Simulation summary

Interstitial titanium diffusion in GaN (q = +2, unpaired electrons: 2) was studied in r2SCAN (remark: If the spin changes on the way, to 0 unpaired electrons, the barrier in r2SCAN could be as low as 1.26 eV; If the spin changes on the way, to 0 unpaired electrons, the barrier in HSE06 could be as low as 1.52 eV; this method missed its lab check), where its migration barrier (within the (0 0 1) plane) equals 1.94 eV.

Within RPA+ on r2SCAN's orbitals, He migration by the interstitial mechanism in Al2O3 (corundum, charge 0) (remark: this method missed its lab check) is found to have a migration barrier (in all three dimensions) of 2.39 eV.

C migration by the vacancy mechanism in AlN (wurtzite, on N's site, paired with a vacancy of N, charge 0) was studied in r2SCAN (remark: this method missed its lab check), where its migration barrier (within the (0 0 1) plane) equals 4.95 eV.

Within r2SCAN, interstitial molybdenum diffusion in β-Ga2O3 (space group C2/m, #12) (q = +2, unpaired electrons: 2) (remark: In r2SCAN a form with the displaced host atom further from the guest, or the host further rearranged, lies up to 0.3 eV below the lowest compact form) is found to have a migration barrier (along [0 1 0]) of 1.35 eV and a upper bound on the migration barrier (within the (1 0 0) plane) of 1.64 eV.

Within HSE06, W migration by the interstitial mechanism in Y2O3 (space group Ia-3) (bixbyite, charge +6) (remark: In r2SCAN a form with the displaced host atom further from the guest, or the host further rearranged, lies up to 0.9 eV below the lowest compact form) is found to have a migration barrier (in all three dimensions) of 1.98 eV.

Diffusion of zinc-site cadmium via zinc vacancies in ZnO (q = -2) was studied in RPA+ on r2SCAN's orbitals (remark: this method missed its lab check), where its migration barrier (in all three dimensions) equals 1.16 eV.

Within HSE06, diffusion of zirconium-site titanium via zirconium vacancies in monoclinic ZrO2 (q = -4) (remark: this method missed its lab check) is found to have a migration barrier (along [0 0 1]) of 2.29 eV.

Within HSE06, Ca migration by the vacancy mechanism in In2O3 (space group Ia-3) (bixbyite, on In's site, paired with a vacancy of In, charge -4) (remark: The guest and the vacancy have formal charges of one sign, so they may repel, and be kept together only by the definition) is found to have a migration barrier (in all three dimensions) of 2.11 eV and a top of the highest hop in which the guest moves of 1.86 eV.

Within RPA+ on HSE06's orbitals, interstitial nickel diffusion in GaSb (q = 0) is found to have a migration barrier (in all three dimensions) of 0.42 eV.

Interstitial antimony diffusion in Si (q = +1) was studied in RPA+ on HSE06's orbitals (remark: In r2SCAN a form with the displaced host atom further from the guest, or the host further rearranged, lies up to 0.3 eV below the lowest compact form), where its migration barrier (in all three dimensions) equals 0.78 eV.

Within r2SCAN, interstitial chlorine diffusion in MgO (q = +1) (remark: this method missed its lab check) is found to have a migration barrier (in all three dimensions) of 2.10 eV.

Tellurium vacancy migration in ScSb3Te6 (space group R-3m, #166) (ion charge: -2, path: the easiest) was studied in r2SCAN+rVV10 on a learned potential's paths, where its migration barrier equals 1.61 eV.

Within HSE06, interstitial molybdenum diffusion in zinc-blende ZnS (q = +3, unpaired electrons: 3) (remark: this method missed its lab check) is found to have a migration barrier (in all three dimensions) of 1.40 eV.

Interstitial chlorine diffusion in CdTe (q = -1) was studied in HSE06 (remark: this method missed its lab check), where its migration barrier (in all three dimensions) equals 0.82 eV.

Within CCSD(T) embedded in RPA+, C migration by the interstitial mechanism in Sc2O3 (bixbyite, charge +4) (remark: this method missed its lab check) is found to have a migration barrier (in all three dimensions) of 1.98 eV.

Within CCSD(T) embedded in RPA+, Ti migration by the interstitial mechanism in C (diamond-cubic, charge 0) is found to have a migration barrier (in all three dimensions) of 1.55 eV.

Within r2SCAN, diffusion of gallium-site titanium via gallium vacancies in GaAs (q = -2) is found to have a migration barrier (in all three dimensions) of 1.85 eV and a top of the highest hop in which the guest moves of 0.77 eV.

Ni migration by the interstitial mechanism in HfO2 (polar orthorhombic, charge 0) was studied in RPA+ on HSE06's orbitals (remark: this method missed its lab check), where its migration barrier (along [0 0 1]) equals 1.00 eV.

Sb migration by the interstitial mechanism in Ge (diamond-cubic, charge +1) was studied in HSE06, where its migration barrier (in all three dimensions) equals 0.91 eV.

Interstitial nickel diffusion in garnet Y3Al5O12 (q = +2, unpaired electrons: 2) was studied in r2SCAN (remark: this method missed its lab check), where its migration barrier (in all three dimensions) equals 0.80 eV.

Interstitial copper diffusion in BaYCuTe3 (space group Cmcm, #63) (ion charge: 1, path: the easiest) was studied in r2SCAN+rVV10 on a learned potential's paths, where its migration barrier equals 0.76 eV.

Within r2SCAN on a learned potential's paths, interstitial indium diffusion in Y3ScIn4 (space group P4/mmm, #123) (path: the easiest) is found to have a migration barrier of 0.73 eV.

Within HSE06, diffusion of zinc-site scandium via zinc vacancies in ZnSe (q = -1) is found to have a migration barrier (in all three dimensions) of 1.34 eV and a top of the highest hop in which the guest moves of 0.50 eV.

Experimentally, Ag (Fm-3m) has an activation energy of diffusion of 45.5 kcal/mol (for Au). Au migration by the vacancy mechanism in Ag (space group Fm-3m) (fcc, on Ag's site, paired with a vacancy of Ag) was studied in r2SCAN, where its migration barrier (in all three dimensions) equals 0.72 eV, its top of the highest hop in which the guest moves equals 0.72 eV, its activation energy of diffusion equals 1.56 eV, its vacancy formation energy equals 0.86 eV and its solute-vacancy binding energy (positive if they attract) equals 0.02 eV.

Interstitial beryllium diffusion in NbPtBe (space group Pnma, #62) (path: the easiest) was studied in r2SCAN on a learned potential's paths, where its migration barrier equals 0.85 eV.

Within r2SCAN, Mg migration by the vacancy mechanism in TaN (space group P-6m2) (WC-type, on Ta's site, paired with a vacancy of Ta) is found to have a migration barrier (within the (0 0 1) plane) of 3.29 eV, a top of the highest hop in which the guest moves of 1.26 eV and a upper bound on the migration barrier (in all three dimensions) of 4.57 eV.

Within HSE06, iodine vacancy migration in CsCl-type CsI (q = +1) (remark: not checked against measurements) is found to have a migration barrier (one hop, over the shortest distance, 4.62 Å) of 0.27 eV.

O migration by the vacancy mechanism in HfZrO4 (space group P21) (charge: -2, path: the easiest) was studied in HSE06 on a learned potential's paths, where its migration barrier equals 0.66 eV.

Within r2SCAN, Ru migration by the vacancy mechanism in Au (space group Fm-3m) (fcc, on Au's site, paired with a vacancy of Au) is found to have a migration barrier (in all three dimensions) of 1.10 eV, a top of the highest hop in which the guest moves of 1.10 eV, an activation energy of diffusion of 1.55 eV, a vacancy formation energy of 0.46 eV and a solute-vacancy binding energy (positive if they attract) of 0.02 eV.

Within r2SCAN on a learned potential's paths, Pt migration by the vacancy mechanism in BaPt5 (space group P6/mmm) (path: the easiest) is found to have a migration barrier of 1.79 eV.

Within r2SCAN on a learned potential's paths, interstitial nitrogen diffusion in ScHfN2 (space group R-3m, #166) (path: the easiest) is found to have a migration barrier of 1.07 eV.

Within RPA+ on r2SCAN's orbitals, interstitial hafnium diffusion in GaP (q = +4) is found to have a migration barrier (in all three dimensions) of 2.40 eV.